First-principles data

[DFT-r2SCAN] Cu₆NbVSe₈ [P-42m]: EFG tensor eigenvalue V_zz for Nb = 0.32 ×10²¹ V/m², quadrupole asymmetry parameter for niobium = 0.00, Nb quadrupolar coupling constant C_Q (absolute value) = 2.48 MHz, highest nuclear quadrupole resonance frequency of niobium = 0.413 MHz, EFG tensor eigenvalue V_zz for V = -0.187 ×10²¹ V/m², quadrupole asymmetry parameter for vanadium = 0.00